| Formula | Space group | Functional | Result |
|---|---|---|---|
| Zr2InC MAX phase | P63/mmc | r2SCAN meta-GGA | occupation n_4d per Zr atom 2.9; centre of gravity of the occupied Zr 4d states with respect to the Fermi energy -2.34 eV; occupation n_5s per In atom 1.2; centre of gravity of the occupied In 5s states with respect to the Fermi energy -5.14 eV; occupation n_5p per In atom 2.2; centre of gravity of the occupied In 5p states with respect to the Fermi energy -2.14 eV |
| cesium cerium thorium telluride Cs₃Ce₃ThTe₈ | R-3m | r²SCAN+rVV10 | occupation n_5f per Th atom 0.6; normalized first moment of the occupied Th 5f projected density of states about the VBM -1.50 eV; occupation n_5s per Te atom 1.7; normalized first moment of the occupied Te 5s projected density of states about the VBM -10.54 eV; occupation n_5p per Te atom 4.7; normalized first moment of the occupied Te 5p projected density of states about the VBM -2.04 eV |
| intermetallic V₄Mn₅Ga | P4/mmm | r2SCAN meta-GGA | occupation n_3d per V atom 3.9; centre of gravity of the occupied V 3d states with respect to the Fermi energy -1.87 eV; occupation n_3d per Mn atom 5.7; centre of gravity of the occupied Mn 3d states with respect to the Fermi energy -2.65 eV; occupation n_4s per Ga atom 1.2; centre of gravity of the occupied Ga 4s states with respect to the Fermi energy -7.50 eV |
| CaCeO₂Te | I4mm | r2SCAN meta-GGA | occupation n_5d per Ce atom 1.6; normalized first moment of the occupied Ce 5d projected density of states about the VBM -3.82 eV; occupation n_4f per Ce atom 1.0; normalized first moment of the occupied Ce 4f projected density of states about the VBM -2.12 eV; occupation n_2p per O atom 4.8; normalized first moment of the occupied O 2p projected density of states about the VBM -3.53 eV |
| lithium lead palladium chloride Li₂PbPdCl₈ | P-1 | r²SCAN+rVV10 | occupation n_6s per Pb atom 2.0; normalized first moment of the occupied Pb 6s projected density of states about the VBM -6.06 eV; occupation n_6p per Pb atom 1.2; occupation n_4d per Pd atom 8.3; normalized first moment of the occupied Pd 4d projected density of states about the VBM -3.99 eV; occupation n_3p per Cl atom 5.4 |
| C₆H₆O₅S | P2₁/c | r²SCAN+rVV10 | occupation n_2p per C atom 2.5; normalized first moment of the occupied C 2p projected density of states about the VBM -5.07 eV; occupation n_1s per H atom 0.6; normalized first moment of the occupied H 1s projected density of states about the VBM -6.50 eV; occupation n_2p per O atom 4.7; normalized first moment of the occupied O 2p projected density of states about the VBM -3.75 eV |
| intermetallic GdYbCd₂ | Fm-3m | r2SCAN meta-GGA | occupation n_4f per Yb atom 13.8; centre of gravity of the occupied Yb 4f states with respect to the Fermi energy -0.38 eV; occupation n_4d per Cd atom 9.9; centre of gravity of the occupied Cd 4d states with respect to the Fermi energy -9.01 eV |
| scandium nickel germanide Sc₂Ni₂Ge | C2/c | r2SCAN meta-GGA | occupation n_4p per Ge atom 3.4; centre of gravity of the occupied Ge 4p states with respect to the Fermi energy -3.53 eV |
| MnNi2Cu | P4/mmm | r2SCAN meta-GGA | occupation n_3d per Mn atom 5.7; centre of gravity of the occupied Mn 3d states with respect to the Fermi energy -2.60 eV; occupation n_3d per Ni atom 8.9; centre of gravity of the occupied Ni 3d states with respect to the Fermi energy -2.06 eV; occupation n_3d per Cu atom 9.8; centre of gravity of the occupied Cu 3d states with respect to the Fermi energy -2.81 eV |
| CaLaPd2Pt6B2 | P6/mmm | r2SCAN meta-GGA | occupation n_5d per La atom 1.9; centre of gravity of the occupied La 5d states with respect to the Fermi energy -2.83 eV; occupation n_4f per La atom 0.2; centre of gravity of the occupied La 4f states with respect to the Fermi energy -2.00 eV; occupation n_4d per Pd atom 9.3; centre of gravity of the occupied Pd 4d states with respect to the Fermi energy -2.53 eV |
| Ba4Sn2Bi5 | P2/m | r²SCAN+rVV10 | occupation n_5p per Ba atom 6.0; centre of gravity of the occupied Ba 5p states with respect to the Fermi energy -13.88 eV; occupation n_5s per Sn atom 1.6; centre of gravity of the occupied Sn 5s states with respect to the Fermi energy -7.12 eV; occupation n_5p per Sn atom 3.2; centre of gravity of the occupied Sn 5p states with respect to the Fermi energy -2.17 eV |
| tristrontium tungstate | P2₁/c | r2SCAN meta-GGA | occupation n_5d per W atom 3.0; normalized first moment of the occupied W 5d projected density of states about the VBM -3.78 eV; occupation n_2p per O atom 5.1; normalized first moment of the occupied O 2p projected density of states about the VBM -1.71 eV |
| La2EuGe2S8 | Cc | r²SCAN+rVV10 | occupation n_5d per La atom 1.6; occupation n_4f per La atom 0.2; normalized first moment of the occupied La 4f projected density of states about the VBM -3.55 eV; occupation n_5d per Eu atom 1.2; occupation n_4f per Eu atom 6.9; normalized first moment of the occupied Eu 4f projected density of states about the VBM -0.07 eV |
| In4GeSb2Po | I-42m | r²SCAN+rVV10 | occupation n_5s per In atom 1.1; centre of gravity of the occupied In 5s states with respect to the Fermi energy -5.75 eV; occupation n_5p per In atom 1.8; occupation n_4s per Ge atom 1.3; centre of gravity of the occupied Ge 4s states with respect to the Fermi energy -8.44 eV; occupation n_4p per Ge atom 3.0 |
| sodium lithium bromide Na₂LiBr₃ | Immm | r²SCAN+rVV10 | occupation n_4p per Br atom 5.7; normalized first moment of the occupied Br 4p projected density of states about the VBM -1.06 eV |
| BaAg2Pa2S7 | I4/mmm | r²SCAN+rVV10 | occupation n_4d per Ag atom 9.8; normalized first moment of the occupied Ag 4d projected density of states about the VBM -4.09 eV; occupation n_5p per Ba atom 6.0; normalized first moment of the occupied Ba 5p projected density of states about the VBM -13.87 eV; occupation n_6d per Pa atom 2.8; occupation n_5f per Pa atom 1.7 |